We ran WC on AuCrPt₆ (space group P4/mmm, #123) (spins ferromagnetic) and found that its electronic density of states near the Fermi level (within about 0.4 eV) is 1.157 states/eV per atom, its spin polarization near the Fermi level is 30.44 % and its largest single-site spin moment (m_max) is 2.591 Bohr magnetons.

We ran r2SCAN + spin-orbit coupling on caesium hexafluorogermanate (space group Fm3̄m, #225) and found that its spin-orbit split-off energy is 0.032 eV, its SOC-induced valence-band spin splitting is 0.00 meV, its valence-band spin-splitting coefficient α is 0.00 eV Å, its spin-orbit-induced spin splitting in the conduction band is 0.00 meV and its conduction band spin splitting parameter α_c is 0.00 eV Å.

When cuprous sulfate (space group C2/c, #15) is calculated with r2SCAN, the vibrational frequency with the highest IR intensity is 1051 cm⁻¹, the intensity of the strongest infrared line is 1183 km/mol, the combined IR intensity of all vibrational modes is 2985 km/mol and the ω_LO,max is 1145 cm⁻¹.

We ran HSE06+D3 on Br₂H₅N (space group Imm2, #44) (at 2 GPa) and found that its calculated VBM–CBM gap is 5.93 eV.

When In₂KNaS₄ (space group R3̄m, #166) is calculated with r2SCAN, the mass per unit volume is 3.89 g/cc and the cohesion energy is 3.43 eV per atom.

When Ag₆Ga₂Y (space group P4/mmm, #123) is calculated with r2SCAN, the main component V_zz of the EFG tensor at Y is 4.28 ×10²¹ V/m², the EFG asymmetry parameter η at the Y site is 0.00, the main component V_zz of the EFG tensor at Ga is 0.73 ×10²¹ V/m², the EFG asymmetry parameter η at the Ga site is 0.00, the magnitude of the Ga quadrupole coupling constant is 3.01 MHz and the max. NQR freq. (Ga) is 1.51 MHz.

When Tl2HgTcCl8 (space group P-1) is calculated with r2SCAN+rVV10, the main component V_zz of the EFG tensor at Tl is -3.44 ×10²¹ V/m², the EFG asymmetry parameter η at the Tl site is 0.86, the main component V_zz of the EFG tensor at Tc is -1.02 ×10²¹ V/m², the EFG asymmetry parameter η at the Tc site is 0.89, the magnitude of the Tc quadrupole coupling constant is 3.18 MHz and the max. NQR freq. (Tc) is 0.495 MHz.

When a (101̄1)-oriented surface of BaCa₂Se₃ (space group P3̄m1, #164) (a half-occupied layer of Ba termination above Se) is calculated with r2SCAN+rVV10, the mean tensile surface stress (τ_11 + τ_22)/2 is 0.6 N/m.